Calculated properties

At the r2SCAN level, NiRh4Zn5 (space group P4/mmm) shows an electric field gradient Vzz at Ni of -2.20 ×10²¹ V/m², an electric field gradient asymmetry η at the nickel nucleus of 0.00, a Ni NQCC (absolute value) of 8.62 MHz and a highest NQR transition frequency for Ni of 4.31 MHz.
According to PBEsol, GaNbO4 (space group I-4) (+1% uniaxial strain along [110]) (remark: without LO-TO splitting) has a highest Γ-point phonon frequency of 1011 cm^-1.
According to DD-RSH-CAM with spin-orbit coupling, stannite Cu2ZnSiTe4 (space group I-42m, tetragonal) has an offset of the lowest direct gap above the band gap calculated with DD-RSH-CAM of 0.13 eV.
According to r2SCAN, Co2NiIrGa4 (space group R-3m) has a K0 of 182 GPa.
At the HSE06 level, Ga2AsP (001) [P-4m2] [zincblende (100)] grown on ZnSnP2 (100) [I-42d], coincidence cell 4 (remark: not checked against measurements) shows a VBO (Ga2AsP relative to ZnSnP2) of 0.12 eV and a CBO (Ga2AsP relative to ZnSnP2) of 0.17 eV.
According to HSE06 with spin–orbit coupling, BaLaAgTe2Se (space group Cmcm, orthorhombic) has an intrinsic electrical conductivity in the a direction divided by the relaxation time at 900 K of 0.0010 ×10¹⁸ per Ω m s, an undoped electrical conductivity over relaxation time along the b axis at 900 K of 0.00067 ×10¹⁸ per Ω m s and an undoped electrical conductivity over relaxation time along the c axis at 900 K of 0.00029 ×10¹⁸ per Ω m s.
At the PET-OMat-S (machine-learned potential) level, the (110) surface of Fe2Pt3Ni (space group P4/mmm) (5.7 Å film) shows a γ_surf of 2.16 J/m².
At the r2SCAN level, the (112) surface of Mn6AlSi (space group P4/mmm) shows a vacuum work function of 4.59 eV.
At the HSE06 level, Hf2TiNbN4 (space group P2/m) shows a ΔHf of -1.60 eV atom⁻¹.
At the r2SCAN+rVV10 level, La2I5 (space group P2_1/m, monoclinic) shows a slope of Eg versus pressure of -74.7 meV/GPa, a calculated dE_g/d ln V of 1.34 eV, a calculated volume deformation potential of the minimum direct band gap of 0.32 eV, a log-log slope of magnetic moment versus volume of 0.18 and a bulk modulus B of 18.0 GPa.
At the r2SCAN level, YAuOS (space group P222_1, orthorhombic) shows a 44 component of the elastic stiffness tensor in Voigt notation of 3.3 GPa, a 55 component of the elastic stiffness tensor in Voigt notation of 41.8 GPa and a 66 component of the elastic stiffness tensor in Voigt notation of 2.8 GPa.
At the r2SCAN+U level, RaGd2CoO5 (space group Immm, orthorhombic) shows a NN Co–O separation of 1.90 Å, a NN Gd–O separation of 2.29 Å and a NN Ra–O separation of 2.95 Å.
According to PBEsol+DMFT, KCuO2 (space group Cmcm) has a largest screened d-shell local moment in the paramagnetic phase of 0.000 μB and a largest instantaneous d-electron local moment of 0.826 μB.
Experiment gives RuO2 (P42/mnm) a formation enthalpy of -305 kJ/mol. At the WC level, rutile-type RuO2 (remark: doubtful: it includes the strain energy of another functional's geometry) shows a ΔHf of -1.12 eV atom⁻¹.
According to r2SCAN, CaRhAl4Si2 (space group P4/mmm, tetragonal) has a reflectance dip wavelength of 430 nm and a reflectance at the dip minimum of 50 %.
At the r2SCAN+rVV10 with HSE06 band edges level, interstitial Ba in Ba4SeS3 (space group Cmmm, orthorhombic) (remark: further charges may be stable) shows a (2+/+) defect level above the top of the valence band of 2.68 eV, a (2+/+) defect level below the bottom of the conduction band of 0.31 eV, a (+/0) defect level above the top of the valence band of 2.90 eV and a (+/0) defect level below the bottom of the conduction band of 0.10 eV.
According to r2SCAN+rVV10, PbSe (100) [Fm-3m] grown on AgLaOS (001) [P4/nmm] has a minimum interfacial distance of 2.59 Å.
According to r2SCAN, VFeRh4Zn2 (space group P4/mmm, tetragonal) has a color coordinate L* of 82, a color coordinate a* of 0.00, a colour coordinate b* of -4 and a colour coordinate C* (CIELAB) of 4.
According to r2SCAN+rVV10, TeF4 (space group P2_12_12_1, orthorhombic) has a hole effective mass along the b axis of 1.2 m_e, an a-axis hole effective mass of 3.4 m_e and a hole effective mass along the c axis of 3.5 m_e.
According to r2SCAN+rVV10, Th3Bi4 (space group I-43d, cubic) (at 300 kelvin) has a third- to second-order force ratio F3/F2 in percent at classical thermal displacements of 15, a percentage of the inverse lifetime of heat-carrying phonons due to four-phonon collisions of 6 and a coherence contribution to lattice thermal conductivity in percent of 9.
At the r2SCAN+rVV10 level, Ag (111) [Fm-3m] grown on WSe2 (0001) [P6_3/mmc] (remark: this method failed a lab check: work of separation) shows an interface separation energy of 0.680 J/m².
According to r2SCAN with spin–orbit coupling, MnCoB3 (space group Cmcm) has a Co orbital magnetic moment (spin quantization axis along c) of 0.011 μB.
According to r2SCAN+U shifted to the HSE06 gap, Ba4MnSn3O12 (space group Im-3m, cubic) has an optical absorption edge at 10 μm⁻¹ (direct transitions only) of 3.27 eV, an α_dir(589 nm) of 0.00 per μm and a maximum theoretical PV efficiency for a 0.5-micrometer-thick absorber (direct absorption only) of 4.0 %.
According to r2SCAN+rVV10, a neutral La vacancy defect in La3Se4 (space group I-43d, cubic) (under lanthanum-rich conditions) has an energy of formation with atoms fixed at their unrelaxed positions of 2.36 eV.
According to HSE06 with spin–orbit coupling, the interface of GaAs1−xSbx (x = 0.125) with Al0.25Ga0.75As0.875Sb0.125, strained to GaAs (001) has a CBO (Al0.25Ga0.75As0.875Sb0.125 relative to GaAs0.875Sb0.125) of 0.241 eV, a VBO (GaAs0.875Sb0.125 relative to Al0.25Ga0.75As0.875Sb0.125) of 0.126 eV, a calculated energy gap of GaAs0.875Sb0.125 of 1.06 eV and a calculated energy gap of Al0.25Ga0.75As0.875Sb0.125 of 1.42 eV.
According to r2SCAN, chalcopyrite CuGaS2 (space group I-42d) (-3% uniaxial strain along [110], other dimensions held) has a lowest ω_opt(Γ) (< 0 if imaginary) of 82.36 cm^-1.
According to r2SCAN+rVV10 with HSE06 band edges, Pr2O3 (0001) [P-3m1] grown on MoTe2 (0001) [P6_3/mmc] (remark: 4f levels left out) has a VBO (Pr2O3 relative to MoTe2) of -1.16 eV and a CBO (Pr2O3 relative to MoTe2) of 2.83 eV.
At the PBEsol+DMFT level, VWC2 (space group Imm2, orthorhombic) shows a largest screened d-shell local moment in the paramagnetic phase of 0.235 μB, a largest instantaneous d-electron local moment of 1.746 μB and a quasiparticle mass renormalization of 1.162.
According to r2SCAN, I substituting for Se (site 3 of 3) in a sheet of VPtSe3Te (8.33% I) (remark: doubtful) has a vacuum work function of 5.07 eV.
According to r2SCAN, Zn2Ge3O8 (space group P4332) (at 300 K) has a phonon frequency at which cumulative κ_lat reaches 50% of the total of 47 cm^-1 and a phonon frequency at which cumulative κ_lat reaches 90% of the total of 91 cm^-1.
At the r2SCAN level, Y2Ga (space group Pmmn) shows a volume of 25.6 Å^3/atom.
According to r2SCAN+U, Ba2TiNbO6 (space group Fm-3m, cubic) has a ΔHf of -3.32 eV atom⁻¹.